Computed values

Q: What does r2SCAN+rVV10 give for I1 O1 Sc1 (space group No. 12) (remark: without LO-TO splitting)?
A: The top zone-centre optical mode is 570 cm-1.

Task: estimate the r2SCAN result for Sr(OH)F (space group Pmn21).
Answer: volume per atom 15 Å³/atom

Task: estimate the r2SCAN result for the Co2 Si2 Tb1 (116) surface (space group No. 139) (non-spin-polarized).
Answer: WF 4.0 eV

Q: What does PBEsol give for CuS (space group R3m)?
A: The density is 4.88 g cm⁻³ and the electronic density of states at the Fermi level N(E_F) is 0.29 per eV per atom.
Experimentally, CuS (P63/mmc) has a density of 4.6 g/cm³ (288 to 298 K).

Q: What does r2SCAN+D4 give for Ag1 F3 H2 (space group No. 71)?
A: The density is 3.76 g cm⁻³ and the energy relative to competing phases is 39 meV atom⁻¹.

Task: estimate the PBEsol result for AlB2 (space group P6/mmm).
Answer: ΔH_f -0.1 eV atom⁻¹
In experiments on it, the formation enthalpy is -67 kJ/mol (hexagonal).

Q: What does PBEsol give for 9R Li (space group No. 166)?
A: The room-temperature resistivity is 10 μΩ cm.
As measured, Li (Im-3m) has a resistivity of 8.55 μΩ cm (273 K, conductivity).

Q: What does r2SCAN give for InAlPAs (space group Pmm2)?
A: The lowest zone-center optical phonon frequency (negative if imaginary) is 85.57 cm-1.

Task: estimate the r2SCAN+U result for Rb2NaCrCl6 (space group Fm-3m).
Answer: density 2.91 g cm⁻³ and energy relative to competing phases -6 meV atom⁻¹

Q: What does r2SCAN+D3(BJ) give for an ultrathin sheet of Ge1 Se6 Sn2 (space group No. 12) (2L)?
A: The surface ionization energy is 6.1 eV.

Task: estimate the GW (G0W0 from PBE) result for CaZn2As2 (space group P-3m1) (at 6 GPa).
Answer: calculated band gap E_g 1.2 eV

Q: What does r2SCAN give for Heusler LuPd₂In?
A: The incompressibility is 124 GPa.